Computed values

According to DFT-LDA, Al4PAs3 (Amm2) has a unit cell volume (16 atoms) of 347.5 Å³. According to r2SCAN+rVV10, Bi2 Br1 Er1 O4 (P4/mmm, #123) has a unit cell volume (Z = 1) of 135.4 Å³. At the HSE06 hybrid DFT level, As1 Ba2 Lu1 O6 (Fm-3m, #225) shows a unit cell volume of 535.6 Å³ and a number of atoms in the cell of 40. At the PET-OMat-S (machine-learned potential) level, Co1 Ge2 (Pnnm, #58) shows a unit cell volume (Z = 2) of 92.72 Å³. At the HSEsol level, Ag1 Bi1 Se4 Sn2 (P2/m, #10) shows a unit cell volume of 200.1 Å³ and a number of atoms in the cell of 8. According to DFT-LDA, Ge1 O4 Sc2 (R-3m, #166) has a unit cell volume (hexagonal axes) of 288.1 Å³ and a number of formula units Z of 3. According to r2SCAN meta-GGA, Ba7 Cd1 Fe16 N32 Sr16 (P1, #1) has a unit cell volume (72 atoms) of 1356 Å³ and a volume per atom of 18.84 Å³. According to HSE06+D3, Al1 O3 Sb1 (R-3, #148) has a unit cell volume (hexagonal axes, 30 atoms) of 399.3 Å³.